DFT results

Within the Boltzmann equation for a metal (r2SCAN, scaled by Ziman's formula, with PBEsol's spin-orbit correction), SrBi3 (space group Pm-3m) is found to have a phonon-limited resistivity at 77 K by Ziman's formula of 22.59 μΩ cm. HfBeSi (space group P6_3/mmc) (spin-orbit: if heavy) was studied in the Boltzmann equation for a metal (r2SCAN, scaled by Ziman's formula, with PBEsol's spin-orbit correction), where its phonon-limited resistivity at 77 K by Ziman's formula equals 2.47 μΩ cm.